DFT results

## melt-quenched amorphous Si<sub>0.577</sub>C<sub>0.282</sub>N<sub>0.141</sub>:H (22 at.% H, 2.372 g/cc)
r2SCAN+rVV10 results
remark: a learned potential made the glass
pressure: -2.3 GPa

## melt-quenched amorphous C:H (50 at.% H, 2.273 g/cc)
r2SCAN+rVV10 results
remark: a learned potential made the glass; the glass is under strong stress
pressure: 31.5 GPa

## melt-quenched amorphous Si<sub>0.378</sub>C<sub>0.622</sub>:H (18 at.% H, 2.512 g/cc)
r2SCAN+rVV10 results
remark: a learned potential made the glass
pressure: -1.1 GPa

## melt-quenched amorphous B<sub>0.896</sub>C<sub>0.104</sub>:H (33 at.% H, 1.481 g/cc)
r2SCAN+rVV10 results
remark: a learned potential made the glass; the alloy has partly unmixed
pressure: -0.2 GPa

## melt-quenched amorphous SiB<sub>1.381</sub> (2.279 g/cc)
r2SCAN+rVV10 results
remark: a learned potential made the glass
pressure: -4.5 GPa